DFT results

Calculations on MnBr2 (space group P-3m1) with r²SCAN+U+rVV10 yield an average net Bader charge per Mn atom of 1.35 e and an average net Bader charge per Br atom of -0.68 e.